Simulation summary

Compound  Symmetry  Method  D_calc [g/cc]  ΔE vs. competing phases [meV/atom]  Crystal binding energy relative to isolated atoms [eV atom⁻¹]  Fermi-level density of states [per eV per atom]
β1-AlCu3  Fm-3m  r2SCAN  7.48  17  4.00  0.26